Computed values

- monoclinic iron selenide Fe3Se4 [#12]: r²SCAN mean imaginary dielectric constant ε₂ due to interband transitions at wavelengths of 800 to 2500 nm 18
- tetragonal CaCo4Zn8 intermetallic [#139]: r²SCAN calculated bandgap 0.00 eV
- CaMn2F6 [P42/mnm]: r2SCAN+U shear modulus of elasticity 27 GPa, Young's modulus E 75 GPa
- tetragonal NiPt4Zn5 intermetallic [#123]: r²SCAN incompressibility 192 GPa
- orthorhombic As2 S1 Sc3 [#71]: r2SCAN+rVV10, with independent particles optical constant k of the film at 365 nm 1.82, Re(ñ) of the film at 365 nm 2.86
- rhombohedral strontium tungsten sulfide SrW6S8 [#148]: r²SCAN calculated band gap in the presence of spin-orbit coupling 0.00 eV
- alpha-GaTe: HSE06 with spin–orbit coupling electrical conductivity per relaxation time σ/τ of the undoped material in its most conductive direction at 900 K 0.00052 ×10¹⁸ per Ω m s, undoped electrical conductivity over relaxation time along the second principal axis at 900 K 0.00047 ×10¹⁸ per Ω m s, σ3/τ (undoped, 900 K) 0.00018 ×10¹⁸ per Ω m s
- cubic barium zirconium tantalum oxide Ba2ZrTaO6 [#225], on the lattice of Ba2TiTaO6: GGA-PBEsol electron-phonon coupling constant λ 0.186, electronic mean free path ℓ at 300 K 17.91 nm